B2 RuAl (Pm-3m) / revPBE / density of states within about 0.4 eV of the Fermi energy 0.745 states/eV per atom
AuZnAs (F-43m) / DFT (PBEsol) / heat of formation 0.10 eV atom⁻¹
LiRuIn₂ (Fm-3m) / r2SCAN meta-GGA / calculated band gap 0.00 eV
Na₂BeI₄ (Fd-3m) / r²SCAN+rVV10 / magnetic moment per atom 0.00 μB per atom
rhombohedral Sb (R-3m) / DFT-LDA / highest Γ-point phonon frequency of the simulation cell 137.1 cm⁻¹
Al2GaN3 (Immm) / MACE-MPA-0 (machine-learned potential) / mean atomic volume 8.8 Å^3/atom
LiNi2Sn (Fm-3m) / r2SCAN meta-GGA / calculated band gap 0.00 eV
GaAlSb₂ (P-4m2) / DFT-LDA / hole conductivity effective mass (directional harmonic mean) 0.079 m0